[DFT-r2SCAN] MgHf [P4/nmm] (remark: metallic, and in good metals electrons carry most of the heat): electronic thermal conductivity κe at 300 K estimated using the Wiedemann-Franz law = 45 W/mK, Pugh's ductility index (B/G) = 1.63, longitudinal elastic wave velocity (vl) = 3.96 km s⁻¹, S-wave velocity VS = 2.30 km s⁻¹, average sound velocity = 2.56 km s⁻¹, θ_Debye = 270 K, minimal lattice thermal conductivity (k_min) = 0.60 W/mK
[DFT-r2SCAN] Ca4PtGa3 [Pmm2] (remark: metallic, and in good metals electrons carry most of the heat): electronic thermal conductivity κe at 300 K estimated using the Wiedemann-Franz law = 16 W/mK, Pugh's ductility index (B/G) = 1.96, longitudinal elastic wave velocity (vl) = 3.98 km s⁻¹, S-wave velocity VS = 2.19 km s⁻¹, average sound velocity = 2.44 km s⁻¹, θ_Debye = 248 K, minimal lattice thermal conductivity (k_min) = 0.54 W/mK